r2SCAN+rVV10 predicts that β-SeO2 [Pmc21, no. 26] (temperature: 300 K) has a force from third-order IFCs as % of that from second-order IFCs at classical thermal displacements of 15, a four-phonon scattering as a percentage of all scattering of heat-carrying phonons of 26 and an off-diagonal contribution to lattice thermal conductivity in percent of 13. r2SCAN meta-GGA gives Al7N3Sb4 [R3] a lowest q = 0 optical phonon frequency ν_opt (minus sign if imaginary) of 82.63 cm⁻¹. r2SCAN + SOC gives HfS2 [P63/mmc, no. 194] (remark: The undoped crystal's own electrons and holes change the coefficient by 10 μV/K or more up to 10¹⁸ per cm³ at 900 K, and the second set's often at heavier doping and lower temperature too. Those values hang on the gap, and on giving electrons and holes the same relaxation time. r2SCAN usually makes a gap too narrow. HSE06 gives these bands a gap of 1.82 eV) an a-axis electrical conductivity per relaxation time σ/τ of the undoped material at 900 K of 0.0056 ×10¹⁸ per Ω m s and a conductivity-to-relaxation-time ratio (undoped, c direction, 900 K) of 0.0049 ×10¹⁸ per Ω m s. r2SCAN meta-GGA gives CaZrIrAl [F-43m, no. 216] (remark: doubtful) a hole effective mass (harmonic mean over directions) of 0.716 m₀. r2SCAN meta-GGA gives La8AuIn2 [C2/m, no. 12] (remark: metallic, and in good metals electrons carry most of the heat) a bulk/shear modulus ratio of 2.67, a speed of longitudinal sound waves of 2.86 km s⁻¹, a transverse speed of sound of 1.43 km s⁻¹, a Debye velocity of 1.61 km s⁻¹, a Debye temperature TD of 149 K and a minimum lattice contribution to the thermal conductivity of 0.31 W/(m·K). HSE06 + SOC gives the InxAl1−xSb (x = 0.625)–InxAl1−xSb (x = 0.9375) heterointerface grown on In0.625Al0.375Sb(001) a CBO (In0.9375Al0.0625Sb relative to In0.625Al0.375Sb) of -0.335 eV, a VBO (In0.625Al0.375Sb relative to In0.9375Al0.0625Sb) of -0.197 eV, a computed band gap Eg of In0.625Al0.375Sb of 0.759 eV and a computed band gap Eg of In0.9375Al0.0625Sb of 0.227 eV. r2SCAN meta-GGA gives orthorhombic ZnSiO3 pyroxene an effective mass of holes in the a direction of 3.4 m₀, an effective mass of holes in the c direction of 4.7 m₀ and a b-axis hole effective mass of 46 m₀. HISS+SOC gives SrHfP2O8 [P-3, no. 147] a V/N of 13.9 Å3/atom. r2SCAN meta-GGA predicts that WCo2Ir [Cmcm] (remark: metallic, and in good metals electrons carry most of the heat) has a bulk/shear modulus ratio of 1.96, a speed of longitudinal sound waves of 5.41 km s⁻¹, a transverse speed of sound of 2.98 km s⁻¹, a Debye velocity of 3.32 km s⁻¹, a Debye temperature TD of 425 K and a minimum lattice contribution to the thermal conductivity of 1.2 W/(m·K). r2SCAN meta-GGA gives Sc4MgPt5 [P4/mmm, no. 123] a DOS(EF) of 0.46 per eV per atom. r2SCAN meta-GGA gives TaV2Sn [P4/mmm, no. 123] a 5p orbital population per Sn atom (occupied states) of 3.0 and a band center ε_5p − EF of occupied Sn states of -3.66 eV. SOGGA gives Cu4S3 [I41/amd] a computed VBM–CBM gap of 0.00 eV. HSE06 hybrid DFT gives Sc3SbSe2 [C2/c, no. 15] a computed VBM–CBM gap of 0.00 eV. PET-OMAD-S (machine-learned potential) gives NaBrF2 [P63/mmc, no. 194] (at 16 GPa) a V/N of 13.4 Å3/atom. HSE06 hybrid DFT gives ZnBe3Se4 [Pmm2, no. 25] a V/N of 18.4 Å3/atom. r2SCAN+U predicts that monoclinic TiO [C2/m] has an average second-order on-site IFC of Ti atoms of 223 N/m and an average second-order on-site IFC of O atoms of 186 N/m.